Simulation summary

## Sn₂CaO₅ in C2/c, no. 15
PBEsol+D3 results
electron effective mass: 0.28 electron masses

## VZnMg₆O₈ in P4/mmm, no. 123
r²SCAN+U results
electron effective mass: 0.37 electron masses

## In₂LaKBr₆ in R3, no. 146
r²SCAN+rVV10 results
electron effective mass: 48.00 electron masses

## InCdLiSe₃ in Cm, no. 8
PBEsol+D3(BJ) results
electron effective mass: 0.14 electron masses